Computed values

At the PBEsol level, PbCd3S4 [Pm] shows a cell volume of 212.5 Å³ and a number of formula units Z of 1.

At the r2SCAN level, TiTaSi [Fddd] shows a unit cell volume (48 atoms) of 757.0 Å³ and a volume per atom of 15.77 Å³.

According to SOGGA, LaZnSi [F222] has a conventional cell volume of 511.8 Å³ and a number of formula units Z of 8.

At the PET-OMat-S (machine-learned potential) level, RuIr [C2/m] shows a unit-cell volume of 113.1 Å³ and a number of atoms in the cell of 8.

According to PET-OMat-S (machine-learned potential), Hf3V5N8 [Pmm2] has a cell volume of 156.6 Å³ and a number of formula units Z of 1.

At the r2SCAN level, PbHg4Zn4Sn3O16 [P2] shows a cell volume of 373.0 Å³ and a number of atoms in the cell of 28.

According to r2SCAN, B1 MgS has a cell volume (Z = 4) of 140.9 Å³ and a volume per atom of 17.61 Å³.

At the PET-OMAD-S (machine-learned potential) level, Ta2VTiSi4 [Pmm2] shows a volume of the unit cell (Z = 1) of 117.0 Å³ and a volume per atom of 14.63 Å³.

At the r²SCAN+U level, Cu2ZrO4 [I41/a] shows a unit-cell volume of 285.3 Å³, a number of formula units Z of 4 and a volume per atom of 10.19 Å³.

According to r2SCAN, BaAg5 [P6/mmm] has a volume of the conventional unit cell of 136.2 Å³ and a number of atoms in the cell of 6.

According to r²SCAN+rVV10, Cs2CoMnO4 [I-4] has a cell volume V of 284.0 Å³, a number of atoms in the cell of 16 and a volume per atom of 17.75 Å³.

At the PBE level, InGaNSb [P3m1] shows a conventional cell volume of 90.88 Å³ and a number of formula units Z of 1.